DFT results

Q: What does r2SCAN+rVV10 give for FrYSe4 [P4/nbm]?
A: The calculated lowest direct bandgap is 1.24 eV, the calculated fundamental gap including spin–orbit effects is 0.76 eV and the calculated smallest same-k valence-to-conduction gap with SOC is 1.24 eV.